{"formula": "In4NSb3", "sg": "R3m", "xc": "r2SCAN", "unit cell volume (hexagonal axes, Z = 3) [Å³]": 721.1, "volume per atom [Å³]": 30.05}